First-principles data

When Ga<sub>6</sub>Sn (P4/nbm) is calculated with r2SCAN, the average Ga Bader charge is -0.05 e and the average Sn Bader charge is 0.31 e.